Calculated properties

Formula; Space group; Method; Result
Gd4Si3; I-43d; r2SCAN+rVV10; "unit cell volume 689.9 Å³; number of atoms in the cell 28"
AlBaGa2Zn; I-4m2; DFT-PBEsol; "unit cell volume 214.3 Å³; number of formula units Z 2; volume per atom 21.43 Å³"
Li2Sr6SbAsO12; R-3; PET-OMat-S (machine-learned potential); unit cell volume (hexagonal axes, Z = 3) 924.3 Å³
HgMgS2; P4/mmm; PET-MAD-S 1.6 (machine-learned potential); "unit cell volume 78.79 Å³; number of formula units Z 1"
B1 iron monoxide; -; DFT-PBE; "unit cell volume 78.16 Å³; number of atoms in the cell 8"
Lu3Ir2Ge3; Cmcm; DFT-r2SCAN; "conventional cell volume 609.0 Å³; number of formula units Z 4"
Bi3FSr5; I4/mcm; r2SCAN+rVV10; "conventional cell volume 1213 Å³; number of atoms in the cell 36"
CsBiH; C2/m; DFT-PBEsol; "cell volume (Z = 4) 413.6 Å³; volume per atom 34.47 Å³"
B6Ca10Ge16O51; Pba2; B3LYP; "unit cell volume 1936 Å³; number of formula units Z 2"
rock-salt strontium monosulfide; Fm-3m; LAK; "unit cell volume 224.8 Å³; number of atoms in the cell 8"
KRbLiHgF6; I-4m2; DFT-r2SCAN; "cell volume V 295.5 Å³; number of atoms in the cell 20"
HfSi; P63/mmc; PET-OMAD-S (machine-learned potential); "unit cell volume 77.43 Å³; number of formula units Z 2"
BaSc2Mg; Fm-3m; SCAN; "volume of the conventional unit cell (16 atoms) 464.9 Å³; volume per atom 29.06 Å³"
CdS2SeZn2; I-4m2; PET-OMat-S (machine-learned potential); "conventional cell volume 278.8 Å³; number of atoms in the cell 12"
LiRhPdBi; F-43m; DFT-PBEsol; "unit cell volume (Z = 4) 257.9 Å³; volume per atom 16.12 Å³"
As16Be8MoSi3Sn4; I-4; HSEsol; "cell volume 1294 Å³; number of formula units Z 2; volume per atom 20.22 Å³"